First-principles data

Compound & Symmetry & Theory & Remark & Result \\
\hline
orthorhombic chromium iron arsenide CrFeAs₂ & Pmc2₁ & DFT (PBEsol) & another spin order may be lower & magnetic moment 2.14 μB/formula unit \\
Be3P4O13 & P1 & r2SCAN meta-GGA & - & total spin moment 0.00 μB per formula unit \\